When TlAs<sub>2</sub>O<sub>6</sub> (P-31m) is calculated with r2SCAN, the calculated electronic band gap is 1.5 eV.